Calculated properties

[r2SCAN] ScTi2Pd8 in C2/m: absorption of a small sphere in water (400 to 700 nm) = 10 μm²/μm³, absorption of a small sphere in water (700 to 1350 nm) = 4.5 μm²/μm³
[r2SCAN] NbV3C2P2 in P3m1: absorption of a small sphere in water (400 to 700 nm) = 13 μm²/μm³, absorption of a small sphere in water (700 to 1350 nm) = 4.8 μm²/μm³
[r2SCAN] ScZr2Rh in I4/mmm: absorption of a small sphere in water (400 to 700 nm) = 17 μm²/μm³, absorption of a small sphere in water (700 to 1350 nm) = 5.0 μm²/μm³
[r2SCAN] Mg3Rh3Sb in R-3m: absorption of a small sphere in water (400 to 700 nm) = 22 μm²/μm³, absorption of a small sphere in water (700 to 1350 nm) = 5.0 μm²/μm³
[r2SCAN] SrIrAs2 in R-3m: absorption of a small sphere in water (400 to 700 nm) = 12 μm²/μm³, absorption of a small sphere in water (700 to 1350 nm) = 11 μm²/μm³
[r2SCAN] ScRh6P4 in P-6: absorption of a small sphere in water (400 to 700 nm) = 11 μm²/μm³, absorption of a small sphere in water (700 to 1350 nm) = 4.3 μm²/μm³
[r2SCAN] Sr2Au3Zn4Al in P-4m2: absorption of a small sphere in water (400 to 700 nm) = 23 μm²/μm³, absorption of a small sphere in water (700 to 1350 nm) = 4.4 μm²/μm³
[r2SCAN] Ti3Al5 in Cmmm: absorption of a small sphere in water (400 to 700 nm) = 15 μm²/μm³, absorption of a small sphere in water (700 to 1350 nm) = 5.3 μm²/μm³
[r2SCAN] LaAuGa in Pnma: absorption of a small sphere in water (400 to 700 nm) = 20 μm²/μm³, absorption of a small sphere in water (700 to 1350 nm) = 5.7 μm²/μm³
[r2SCAN] Ca2Al3Ge in Pmm2: absorption of a small sphere in water (400 to 700 nm) = 13 μm²/μm³, absorption of a small sphere in water (700 to 1350 nm) = 7.5 μm²/μm³
[r2SCAN] Fe2Rh4ZnAl in P4/mmm: absorption of a small sphere in water (400 to 700 nm) = 9.6 μm²/μm³, absorption of a small sphere in water (700 to 1350 nm) = 2.9 μm²/μm³
[r2SCAN] ZrCo4Sn in F-43m: absorption of a small sphere in water (400 to 700 nm) = 12 μm²/μm³, absorption of a small sphere in water (700 to 1350 nm) = 2.9 μm²/μm³
[r2SCAN] ScNbMo4 in F-43m: absorption of a small sphere in water (400 to 700 nm) = 8.4 μm²/μm³, absorption of a small sphere in water (700 to 1350 nm) = 2.3 μm²/μm³
[r2SCAN] TaNb4W4 in I4/mmm: absorption of a small sphere in water (400 to 700 nm) = 12 μm²/μm³, absorption of a small sphere in water (700 to 1350 nm) = 4.4 μm²/μm³
[r2SCAN] YRh3As in I4mm: absorption of a small sphere in water (400 to 700 nm) = 14 μm²/μm³, absorption of a small sphere in water (700 to 1350 nm) = 4.1 μm²/μm³
[r2SCAN] YIr2Ga3 in Cmcm: absorption of a small sphere in water (400 to 700 nm) = 19 μm²/μm³, absorption of a small sphere in water (700 to 1350 nm) = 5.6 μm²/μm³